compound; symmetry; functional; result
Ca₂ScPd₅Zn₂; P4/mbm, No. 127; r2SCAN meta-GGA; "mean Bader basin volume (Ca) 13.1 Å³; mean Bader basin volume (Sc) 11.2 Å³; mean Bader basin volume (Pd) 23.2 Å³; mean Bader basin volume (Zn) 13.2 Å³"
Cu2ZnGeTe2S2; C2; Boltzmann equation in r2SCAN+rVV10; "share of the lattice thermal conductivity that is tunnelling between modes at 300 K by the Boltzmann equation in r2SCAN 1.16 %; ratio of the best direction's lattice thermal conductivity to the worst's at 300 K by the Boltzmann equation in r2SCAN 1.12; lattice thermal conductivity in its worst direction at 300 K by the Boltzmann equation in r2SCAN 6.43 W/(m K); mean width of the phonons, as a share of their frequency, at 300 K by the Boltzmann equation in r2SCAN 1.80 %; mean lattice thermal conductivity in r2SCAN with dispersion forces at 300 K 6.85 W/(m K)"